Calculated properties

Task: estimate the HSE06 result for Li2Ni3O6 (space group P-1).
Answer: calculated band gap 1.88 eV

Task: estimate the r2SCAN result for Mn5Cr (space group Cmmm).
Answer: calculated band gap 0.00 eV

Q: What does HSE06 give for PaK5S5 (space group C2/m)?
A: The calculated band gap is 3.19 eV.

Task: estimate the LDA result for Mg3Y3Zn2Al (space group P-62m).
Answer: calculated band gap 0.00 eV

Task: estimate the r2SCAN result for BiLiSe2 (space group R-3m).
Answer: calculated band gap 1.39 eV

Q: What does HSE06 give for CdNa6I8 (space group Fm-3m)?
A: The calculated band gap is 3.50 eV.

Task: estimate the HSE06 result for Ge2V2O7 (space group C2/c).
Answer: calculated band gap 3.47 eV

Q: What does DD-r2SCANH give for Pb2Ti3O8 (space group C2/m)?
A: The calculated band gap is 3.63 eV.

Task: estimate the HSE06 result for Ge2Bi2S5 (space group P-3m1).
Answer: calculated band gap 0.99 eV

Task: estimate the TPSS result for C20H17N3O3 (space group P1) (at 4 GPa).
Answer: calculated band gap 3.03 eV

Task: estimate the HSE06 result for Fe4MgCu3O12 (space group Im-3).
Answer: calculated band gap 0.00 eV

Q: What does MS-B86bl give for C2H2N4O12 (space group P21/c)?
A: The calculated band gap is 4.50 eV.

In the lab, LiTaO3 (R3c) shows a band gap of 4.7 eV.
Task: estimate the PBEsol result for lithium metatantalate (space group Fd-3m).
Answer: calculated band gap 2.73 eV

Task: estimate the HSE06 result for ordered In0.75Al0.25As (space group P3m1) (+1.5% biaxial strain in (0001), no Poisson relaxation).
Answer: calculated band gap 0.68 eV

Task: estimate the HSE06 result for CuRhSrH6 (space group P312).
Answer: calculated band gap 1.13 eV

Q: What does r2SCAN+U give for CuGaCrO4 (space group P4122)?
A: The calculated band gap is 0.74 eV.